## orthorhombic CsCdAuS$_2$ (space group Cmme)
PBE results
magnetic moment per formula unit: 0.00 μB

## rhombohedral Cu$_2$V$_3$NbO$_8$ (space group R$\bar{3}$m)
PBE+U results
magnetic moment per formula unit: 0.00 μB

## rhombohedral Pb$_2$Nd$_2$ZnW$_2$O$_{12}$ (space group R$\bar{3}$)
HSE06 results
remark: another spin order may be lower
magnetic moment per formula unit: 6.00 μB

## orthorhombic La$_3$Fe$_2$Sn$_7$ (space group Cmmm)
WC results
remark: other calculations of this phase find no net moment
magnetic moment per formula unit: 2.52 μB

## tetragonal RbLiCdTe$_2$ (space group I$\bar{4}$m2)
r2SCAN+rVV10 results
magnetic moment per formula unit: 0.00 μB

## Sn5Se6 (space group R-3m)
vdW-DF-cx results
magnetic moment per formula unit: 0.00 μB

## tetragonal LaZrCo (space group P4/nmm)
r2SCAN results
magnetic moment per formula unit: 0.00 μB

## CsRbS (space group F-43m)
r2SCAN results
magnetic moment per formula unit: 0.00 μB

## scheelite-type KOsO$_4$
HSE06 results
magnetic moment per formula unit: 0.00 μB

## K3LiPu2O9 (space group P-3m1)
r2SCAN+U results
magnetic moment per formula unit: 0.00 μB

## KTcO2F (space group P4/mmm)
r2SCAN results
magnetic moment per formula unit: 0.00 μB

## monoclinic NaLi$_2$TiF$_8$ (space group P2/m)
r2SCAN results
magnetic moment per formula unit: 1.00 μB

## monoclinic Ba$_3$CaGeN$_4$ (space group P2$_1$/c)
r2SCAN results
magnetic moment per formula unit: 0.00 μB

## monoclinic Na$_2$NiF$_5$ (space group C2/m)
r2SCAN results
magnetic moment per formula unit: 0.00 μB

## trigonal Al$_3$CO$_2$ (space group P3)
r2SCAN+rVV10 results
remark: the magnetic order is undecided
magnetic moment per formula unit: 0.11 μB

## orthorhombic AgAlTeSe (space group I2$_1$2$_1$2$_1$)
HSEsol results
magnetic moment per formula unit: 0.00 μB

## D019 Co3Pt (space group P63/mmc)
HSE06 results
magnetic moment per formula unit: 6.21 μB

## NbV2As3 (space group P-6m2)
r2SCAN results
magnetic moment per formula unit: 0.00 μB

## cubic GdAg$_6$O$_8$Cl (space group Fm$\bar{3}$m)
r2SCAN results
magnetic moment per formula unit: 6.7 μB

## hexagonal Zr$_6$MoBi$_2$ (space group P$\bar{6}$2m)
PBEsol results
magnetic moment per formula unit: 0.00 μB

## monoclinic RbAs$_2$F$_7$ (space group C2/c)
r2SCAN results
magnetic moment per formula unit: 0.00 μB

## CsFeO2 (space group C2)
r2SCAN+U results
magnetic moment per formula unit: 0.00 μB

## AsSeCl (space group P21/c)
HSE06+D3 results
magnetic moment per formula unit: 0.00 μB

## orthorhombic GdFeO3 (space group Pnma, orthorhombic)
PBE+U results
magnetic moment per formula unit: 0.00 μB

## monoclinic Sr$_2$AsCl (space group C2/c)
r2SCAN results
magnetic moment per formula unit: 0.00 μB

## ScF3 (space group P6322)
r2SCAN results
magnetic moment per formula unit: 0.00 μB

## tetragonal CaI$_2$ (space group P4$_2$/mnm)
r2SCAN+rVV10 results
magnetic moment per formula unit: 0.00 μB

## triclinic Ba$_3$Pb$_5$S$_8$ (space group P1)
r2SCAN+rVV10 results
magnetic moment per formula unit: 0.00 μB

## monoclinic CsB$_2$F$_7$ (space group Cm)
HSE06 results
magnetic moment per formula unit: 0.00 μB

## orthorhombic FeTi$_4$Ge$_3$O$_{16}$ (space group Pmmm)
r2SCAN+U results
magnetic moment per formula unit: 4.02 μB

## ZrCoSi3 (space group Cmmm)
r2SCAN results
magnetic moment per formula unit: 0.00 μB

## monoclinic Zr$_5$S$_9$F$_2$ (space group C2/m)
r2SCAN+rVV10 results
magnetic moment per formula unit: 0.00 μB